Computed values

crystal, space group, method, result, observed
CuNi₂Fe₃(PO₄)₆, No. 146, r2SCAN+U, ΔE_hull 90 meV/atom; Fermi-level density of states 0.38 per eV per atom; bare electronic specific heat coefficient γ 32.0 mJ/(mol K²); mass density 3.59 g cm⁻³, -
MoCrRuPt, Pmmm, DFT (r2SCAN), ΔE_hull 130 meV/atom; cohesive energy per atom 5.40 eV/atom; Fermi-level density of states 0.72 per eV per atom; bare electronic specific heat coefficient γ 6.80 mJ/(mol K²); mass density 12.93 g cm⁻³; spin-orbit-corrected formation energy per atom -0.127 eV/atom, -
SrCa₈Ir₂, No. 12, DFT (r2SCAN), ΔE_hull 53 meV/atom; cohesive energy per atom 3.17 eV/atom; Fermi-level density of states 0.65 per eV per atom; bare electronic specific heat coefficient γ 16.8 mJ/(mol K²); mass density 3.45 g cm⁻³; spin-orbit-corrected formation energy per atom -0.179 eV/atom, -
CrRh5Zn2, I4/mmm, DFT (r2SCAN), ΔE_hull 46 meV/atom; cohesive energy per atom 4.45 eV/atom; Fermi-level density of states 0.64 per eV per atom; bare electronic specific heat coefficient γ 12.08 mJ/(mol K²); mass density 10.74 g cm⁻³, -
MnNiRhGe, No. 119, DFT (r2SCAN), ΔE_hull 38 meV/atom; cohesive energy per atom 4.71 eV/atom; Fermi-level density of states 0.38 per eV per atom; bare electronic specific heat coefficient γ 3.56 mJ/(mol K²); mass density 9.28 g cm⁻³, -
Mn₅Ga₂Al, No. 139, DFT (r2SCAN), ΔE_hull 29 meV/atom; cohesive energy per atom 3.38 eV/atom; Fermi-level density of states 0.49 per eV per atom; bare electronic specific heat coefficient γ 9.20 mJ/(mol K²); mass density 6.52 g cm⁻³, -
Y2Au4Al3, Cmce, DFT (r2SCAN), ΔE_hull 45 meV/atom; cohesive energy per atom 4.40 eV/atom; Fermi-level density of states 0.34 per eV per atom; bare electronic specific heat coefficient γ 7.20 mJ/(mol K²); mass density 10.08 g cm⁻³; spin-orbit-corrected formation energy per atom -0.795 eV/atom, -
Sr₃Pt₄Al₄, No. 63, DFT (r2SCAN), ΔE_hull 21 meV/atom; cohesive energy per atom 4.84 eV/atom; Fermi-level density of states 0.48 per eV per atom; bare electronic specific heat coefficient γ 12.5 mJ/(mol K²); mass density 7.79 g cm⁻³; spin-orbit-corrected formation energy per atom -0.961 eV/atom, -
NiRuAl₂, No. 123, DFT (r2SCAN), ΔE_hull 0.0 meV/atom; cohesive energy per atom 5.31 eV/atom; Fermi-level density of states 0.19 per eV per atom; bare electronic specific heat coefficient γ 1.76 mJ/(mol K²); mass density 7.10 g cm⁻³, -
Hg2NbCl5, I4mm, r2SCAN+rVV10, ΔE_hull 77 meV/atom; cohesive energy per atom 2.97 eV/atom; Fermi-level density of states 0.23 per eV per atom; bare electronic specific heat coefficient γ 4.40 mJ/(mol K²); mass density 4.93 g cm⁻³; spin-orbit-corrected formation energy per atom -1.110 eV/atom, -
Nb₅Mo₄Pt, No. 123, DFT (r2SCAN), ΔE_hull 47 meV/atom; cohesive energy per atom 6.24 eV/atom; Fermi-level density of states 0.75 per eV per atom; bare electronic specific heat coefficient γ 17.6 mJ/(mol K²); mass density 10.35 g cm⁻³; spin-orbit-corrected formation energy per atom -0.207 eV/atom, -
Y₃Ru₄Ga₄, No. 217, DFT (r2SCAN), ΔE_hull 73 meV/atom; cohesive energy per atom 4.94 eV/atom; Fermi-level density of states 0.68 per eV per atom; bare electronic specific heat coefficient γ 17.6 mJ/(mol K²); mass density 7.35 g cm⁻³, -
MnTi₃S₆, No. 163, DFT (r2SCAN), ΔE_hull 0.0 meV/atom; cohesive energy per atom 5.01 eV/atom; Fermi-level density of states 0.44 per eV per atom; bare electronic specific heat coefficient γ 10.5 mJ/(mol K²); mass density 3.54 g cm⁻³, Mn0.3333TiS2 (alloy): Sommerfeld coefficient 90 mJ/(mol K²)
TaO₂, No. 61, DFT (r2SCAN), ΔE_hull 50 meV/atom; cohesive energy per atom 7.39 eV/atom; Fermi-level density of states 0.05 per eV per atom; bare electronic specific heat coefficient γ 0.36 mJ/(mol K²); mass density 10.17 g cm⁻³; spin-orbit-corrected formation energy per atom -2.835 eV/atom, TaO2 (phase not stated): density 10 g/cm³ (tetragonal)
SrMgGa₂Al, No. 119, DFT (r2SCAN), ΔE_hull 0.0 meV/atom; cohesive energy per atom 2.99 eV/atom; Fermi-level density of states 0.24 per eV per atom; bare electronic specific heat coefficient γ 2.80 mJ/(mol K²); mass density 4.16 g cm⁻³, -
Ba2LaCu3O7, P4mm, DFT (r2SCAN), ΔE_hull 52 meV/atom; cohesive energy per atom 5.02 eV/atom; Fermi-level density of states 0.10 per eV per atom; bare electronic specific heat coefficient γ 2.9 mJ/(mol K²); mass density 6.62 g cm⁻³, -